Simulation summary

WCrIr₆ (P4/mmm); r²SCAN; Drude plasma frequency 5.74 eV; Fermi velocity vF (rms) 5.79 ×10⁵ m/s; ρ0λ product 9.31 ×10⁻¹⁶ Ω m²; ħω_p,min 5.70 eV; ħω_p (max) 5.76 eV; electrical resistivity times electron mean free path (ρ·λ) for transport along the best axis 9.14 ×10⁻¹⁶ Ω m²
Ca₃PdCu₈ (R3m); r²SCAN; Drude plasma frequency 4.08 eV; Fermi velocity vF (rms) 5.01 ×10⁵ m/s; ρ0λ product 16.7 ×10⁻¹⁶ Ω m²; ħω_p,min 3.84 eV; ħω_p (max) 4.20 eV; electrical resistivity times electron mean free path (ρ·λ) for transport along the best axis 15.1 ×10⁻¹⁶ Ω m²